| compound | space group | functional | remark | result |
|---|---|---|---|---|
| Mg₆Ga₃Si₂Ge | C2 | r²SCAN | - | conventional cell volume 464.1 Å³; number of formula units Z 2; volume per atom 19.34 Å³ |
| baddeleyite-type NbON | P21/c | r2SCANh | - | cell volume (Z = 4) 127.6 Å³; volume per atom 10.63 Å³ |
| Sc₂TiGaO | P4/mmm | HSE06 | - | cell volume V (5 atoms) 78.39 Å³ |
| ZrS₂ | P4₂/nmc | SevenNet-l3i5 (machine-learned potential) | - | unit cell volume 128.1 Å³; number of formula units Z 2 |
| NbSe₂ | P6₃/mmc | r2SCAN+D3(BJ)-ATM | - | conventional cell volume 135.4 Å³; number of formula units Z 2 |
| Co2In | P63/mmc | HSE06 | doubtful: the run may have ended in a false, metastable or unconverged electronic or spin state | unit-cell volume 93.68 Å³; number of atoms in the cell 6 |
| CoIn₂TiO₆ | R3 | PET-OMat-S (machine-learned potential) | - | conventional cell volume (hexagonal axes) 356.1 Å³; number of atoms in the cell 30 |
| CuAu-ordered Ga₂SbAs | - | PBEsol | - | volume of the conventional unit cell 102.3 Å³; number of formula units Z 1; volume per atom 25.57 Å³ |
| LuY15Mo16O48 | Cm | r2SCAN+U | - | unit cell volume 1976 Å³; number of atoms in the cell 160 |
| AuNiS₂ | P2/c | r²SCAN | - | unit cell volume (8 atoms) 135.6 Å³ |
| VS2 | Pa-3 | CHGNet 0.3.0 (machine-learned potential) | - | unit cell volume 194.0 Å³; number of atoms in the cell 12 |
| cubic double perovskite Ba₂GdRuO₆ | - | r²SCAN | - | conventional cell volume (40 atoms) 593.6 Å³; volume per atom 14.84 Å³ |